DFT (r2SCAN) gives Ca4Ag2Au5 [P2/m] an avg. Bader charge (Ca) of 1.44 e, an avg. Bader charge (Ag) of -0.61 e and an avg. Bader charge (Au) of -0.91 e.

DFT (r2SCAN) gives tetragonal Pa2CrCdO8 [I-4, no. 82] an avg. Bader charge (Cd) of 1.40 e, an avg. Bader charge (Cr) of 2.04 e, an avg. Bader charge (Pa) of 3.03 e and an avg. Bader charge (O) of -1.19 e.

DFT (r2SCAN) gives orthorhombic AlRaSi4O3N5 [Cmc2_1, no. 36] an avg. Bader charge (Ra) of 1.66 e, an avg. Bader charge (Al) of 2.55 e, an avg. Bader charge (Si) of 3.22 e, an avg. Bader charge (O) of -1.70 e and an avg. Bader charge (N) of -2.40 e.

DFT (r2SCAN) gives orthorhombic Ir2RhMg3Y2La [Amm2, no. 38] an avg. Bader charge (La) of 1.28 e, an avg. Bader charge (Y) of 1.63 e, an avg. Bader charge (Mg) of 1.42 e, an avg. Bader charge (Rh) of -3.33 e and an avg. Bader charge (Ir) of -2.74 e.

DFT (r2SCAN) gives orthorhombic Cu2Lu2O5 [Pna2_1, no. 33] an avg. Bader charge (Lu) of 2.21 e, an avg. Bader charge (Cu) of 1.11 e and an avg. Bader charge (O) of -1.33 e.

r2SCAN+rVV10 predicts that monoclinic Sn5Te6 [C2/m, no. 12] has an avg. Bader charge (Sn) of 0.71 e and an avg. Bader charge (Te) of -0.59 e.

DFT (r2SCAN) predicts that C15b-type InCu4Yb has an avg. Bader charge (Yb) of 1.35 e, an avg. Bader charge (Cu) of -0.33 e and an avg. Bader charge (In) of -0.02 e.

DFT (r2SCAN) gives Ti2WFe5B2 [P4/mbm] an avg. Bader charge (Ti) of 1.50 e, an avg. Bader charge (W) of 0.28 e, an avg. Bader charge (Fe) of -0.38 e and an avg. Bader charge (B) of -0.69 e.

r2SCAN+U+rVV10 gives Rb2TlMn2Cl7 [I4/mmm] an avg. Bader charge (Rb) of 0.87 e, an avg. Bader charge (Tl) of 0.80 e, an avg. Bader charge (Mn) of 1.46 e and an avg. Bader charge (Cl) of -0.78 e.

DFT (r2SCAN) gives monoclinic Ir8Ni2Co [C2/m, no. 12] an avg. Bader charge (Co) of 0.58 e, an avg. Bader charge (Ni) of 0.31 e and an avg. Bader charge (Ir) of -0.15 e.

DFT (r2SCAN) gives orthorhombic Pt3NbTa2 [Pmma, no. 51] an avg. Bader charge (Ta) of 1.17 e, an avg. Bader charge (Nb) of 1.21 e and an avg. Bader charge (Pt) of -1.18 e.

r2SCAN+rVV10 predicts that monoclinic SnIn2Sb3 [Cc, no. 9] has an avg. Bader charge (In) of 0.50 e, an avg. Bader charge (Sn) of 0.38 e and an avg. Bader charge (Sb) of -0.46 e.

DFT (r2SCAN) predicts that tetragonal AlNi7Sb2P2 [I4/mmm, no. 139] has an avg. Bader charge (Ni) of -0.29 e, an avg. Bader charge (Al) of 1.99 e, an avg. Bader charge (Sb) of 0.28 e and an avg. Bader charge (P) of -0.25 e.

DFT (r2SCAN) predicts that tetragonal GaVHf [I4/mmm, no. 139] has an avg. Bader charge (Hf) of 1.31 e, an avg. Bader charge (V) of 0.39 e and an avg. Bader charge (Ga) of -1.70 e.

DFT (r2SCAN) predicts that LaMnIrGe2 [I-4m2] has an avg. Bader charge (La) of 1.51 e, an avg. Bader charge (Mn) of 0.65 e, an avg. Bader charge (Ir) of -1.17 e and an avg. Bader charge (Ge) of -0.50 e.

DFT (r2SCAN) gives tetragonal InZn2Ti3 [P4/mmm, no. 123] an avg. Bader charge (Ti) of 0.98 e, an avg. Bader charge (Zn) of -1.07 e and an avg. Bader charge (In) of -0.82 e.